Calculated properties

## orthorhombic Ba2InS5Sc [No. 36], conduction-band electrons
r²SCAN + SOC results
Seebeck coefficient at 600 K (doping 1e+18 per cm³): -559 μV/K
Seebeck coefficient at 600 K (doping 1e+19 per cm³): -362 μV/K
Seebeck coefficient at 600 K (doping 1e+20 per cm³): -180 μV/K
Seebeck coefficient at 600 K (doping 1e+21 per cm³): -42 μV/K

## LiSbS2 [C2/c], electrons
r²SCAN + SOC results
remark: The undoped crystal's own electrons and holes change the coefficient by 10 μV/K or more up to 10¹⁸ per cm³ at 600 K and up to 10¹⁹ at 900 K, and the second set's often at heavier doping and lower temperature too. Those values hang on the gap, and on giving electrons and holes the same relaxation time. r2SCAN usually makes a gap too narrow. HSE06 gives these bands a gap of 0.92 eV
Seebeck coefficient at 600 K (doping 1e+18 per cm³): -595 μV/K
Seebeck coefficient at 600 K (doping 1e+19 per cm³): -425 μV/K
Seebeck coefficient at 600 K (doping 1e+20 per cm³): -234 μV/K
Seebeck coefficient at 600 K (doping 1e+21 per cm³): -79 μV/K